Computed values

With DFT (r2SCAN), we obtain for Sr2MgAu4Sn3 in P-4m2 a states at Fermi level with spin-orbit coupling of 0.41 per eV per atom.

With hybrid DFT (HSE06), we obtain for Sr2GaAsN in P21/m a theoretical band gap of 0.00 eV.

With PET-OMat-S (machine-learned potential), we obtain for MgPb2SnTe3S in Pm (remark: doubtful: the cell and its end members may not have kept one structure) an energy of mixing from MgPb2SnTe4 and MgPb2SnS4 in the P2/m structure of 6.965 meV/atom.

Calculations on YAgMgTe3 in P21/m with r2SCAN with spin–orbit coupling (remark: The undoped crystal's own electrons and holes change the coefficient by 10 μV/K or more up to 10¹⁸ per cm³ at 600 K and up to 10¹⁹ at 900 K, and the second set's often at heavier doping and lower temperature too. Those values, of which some even have their sign reversed, hang on the gap, and on giving electrons and holes the same relaxation time. r2SCAN usually makes a gap too narrow. HSE06 gives these bands a gap of 0.89 eV) yield a undoped Seebeck coefficient (third, 300 K) of 520 μV/K, a undoped Seebeck coefficient (third, 600 K) of 317 μV/K and a undoped Seebeck coefficient (third, 900 K) of 262 μV/K.